Within HSE06 hybrid DFT, GaScN2 [Pmc21, No. 26] is found to have a cell volume of 102.1 Å³ and a number of formula units Z of 2. Within PET-MAD-S 1.6 (machine-learned potential), AlCu [Imma] is found to have a cell volume (16 atoms) of 212.6 Å³. Within r2SCAN meta-GGA, MgAg2 [Immm] is found to have a cell volume of 106.0 Å³, a number of atoms in the cell of 6 and a volume per atom of 17.66 Å³. Within SevenNet-0 (machine-learned potential), In3CuAg8 [P3m1, No. 156] is found to have a cell volume (Z = 1) of 234.1 Å³. Mo2Rb3Cl9 [R3m, No. 160] was studied in r²SCAN+rVV10, where its cell volume (hexagonal axes, 42 atoms) equals 1106 Å³. Within r²SCAN+SOC, Mo4Nb [P-1, No. 2] is found to have a cell volume of 80.28 Å³ and a number of atoms in the cell of 5. AgCsF6 [R-3, No. 148] was studied in r²SCAN+rVV10, where its cell volume (hexagonal axes) equals 397.4 Å³ and its number of formula units Z equals 3. SnZrSc [P63/mmc, No. 194] was studied in r2SCAN meta-GGA, where its cell volume equals 132.4 Å³, its number of atoms in the cell equals 6 and its volume per atom equals 22.06 Å³. PtNa2H4 [I4/mmm, No. 139] was studied in DFT (PBEsol), where its cell volume equals 179.0 Å³ and its number of atoms in the cell equals 14. BiNb2S6 [C2/m, No. 12] was studied in MACE-MPA-0 (machine-learned potential) (remark: doubtful: it relaxed to a cell whose proportions differ from the given one's by over 8%), where its cell volume (Z = 2) equals 439.0 Å³ and its volume per atom equals 24.39 Å³. Within r2SCAN meta-GGA, ordered ZnGe0.5Si0.5As2 [I-42m, No. 121] is found to have a cell volume (16 atoms) of 351.5 Å³ and a volume per atom of 21.97 Å³. Hg4Lu3Dy [Im-3m, No. 229] was studied in DFT (PBEsol), where its cell volume equals 375.5 Å³ and its number of atoms in the cell equals 16. Within DFT (PBEsol), AlGa2In2P5 [F222, No. 22] (remark: doubtful: it relaxed to a cell whose proportions differ from the given one's by over 8%) is found to have a cell volume of 886.4 Å³ and a number of formula units Z of 4. Within DFT (PBEsol), ordered Zn0.75Hg0.25Te [P-43m, No. 215] is found to have a cell volume of 236.0 Å³ and a number of atoms in the cell of 8. Within r²SCAN+rVV10, GaCd2AgTe4 [I-42m, No. 121] is found to have a cell volume (16 atoms) of 517.4 Å³. Zn3Ag [Pmmn, No. 59] was studied in r2SCAN meta-GGA, where its cell volume (8 atoms) equals 118.2 Å³. Within MS2, L12 ScPt3 [Pm-3m] is found to have a cell volume of 61.68 Å³ and a number of atoms in the cell of 4. Within GFN1-xTB (tight binding), B4As3P [P-43m, No. 215] is found to have a cell volume of 102.4 Å³ and a number of formula units Z of 1. Within SevenNet-0 (machine-learned potential), Sr3ZrHf2O9 [P4/mmm] is found to have a cell volume of 216.0 Å³, a number of atoms in the cell of 15 and a volume per atom of 14.40 Å³. Within r2SCAN meta-GGA, AlZnHf [Imma, No. 74] is found to have a cell volume (Z = 4) of 198.4 Å³. B2 RuAl [Pm-3m] was studied in r2SCAN meta-GGA, where its cell volume equals 26.53 Å³ and its number of atoms in the cell equals 2. Within r2SCAN meta-GGA, LaNiPtSn2 [P4/nmm] is found to have a cell volume (Z = 2) of 213.7 Å³ and a volume per atom of 21.37 Å³. Within HSE06 hybrid DFT, Be3HgS3Se [Pmm2, No. 25] is found to have a cell volume of 139.6 Å³ and a number of atoms in the cell of 8. HgAg2SiTe3Se [Cm, No. 8] was studied in r²SCAN+rVV10, where its cell volume equals 468.6 Å³, its number of atoms in the cell equals 16 and its volume per atom equals 29.29 Å³.